Calculated properties

Compound, Space group, Theory, Result
Pd3Pt, Pmm2, r²SCAN, states at Fermi level with spin-orbit coupling 1.59 per eV per atom
GeVTe₃, R-3, r2SCAN+rVV10, states at Fermi level with spin-orbit coupling 0.23 per eV per atom
Hg₂ZnO₃, Cmc2₁, r²SCAN, states at Fermi level with spin-orbit coupling 0.018 per eV per atom
Sr2CaPd6PtB2, R-3m, r²SCAN, states at Fermi level with spin-orbit coupling 0.16 per eV per atom
CuSnAs₂, Pmn2₁, r²SCAN, states at Fermi level with spin-orbit coupling 0.44 per eV per atom
HfRuIrIn, F-43m, r²SCAN, states at Fermi level with spin-orbit coupling 0.09 per eV per atom
WNi₂Rh₆, C2/m, r²SCAN, states at Fermi level with spin-orbit coupling 1.01 per eV per atom; cohesive energy with spin-orbit coupling 5.45 eV/atom
Ni5Au, Cmmm, r²SCAN, states at Fermi level with spin-orbit coupling 1.37 per eV per atom
CuAgAu₂, I4/mmm, r²SCAN, states at Fermi level with spin-orbit coupling 0.26 per eV per atom
Sc₂SnTe₄, C2/m, r2SCAN+rVV10, states at Fermi level with spin-orbit coupling 0.01 per eV per atom
Ti₆Os₇Al₁₆, Fm-3m, r²SCAN, states at Fermi level with spin-orbit coupling 0.52 per eV per atom; cohesive energy with spin-orbit coupling 5.34 eV/atom
Sr₂Pd₃AuSn₄, P-4m2, r²SCAN, states at Fermi level with spin-orbit coupling 0.43 per eV per atom